Computed values

crystal & symmetry & system & method & result \\
\hline
AlGa$_{2}$Sb$_{3}$ & I$\bar{4}$m2, no. 119 & - & HSE06 + SOC & undoped Seebeck coefficient (a, 600 K) -420 μV/K; undoped Seebeck coefficient (a, 900 K) -299 μV/K; undoped Seebeck coefficient (c, 600 K) -274 μV/K; undoped Seebeck coefficient (c, 900 K) -182 μV/K \\
CoFeCrGe(011) surface & Imm2, no. 44 & top layer Co, then Cr & DFT (r2SCAN) & work function 4.40 eV \\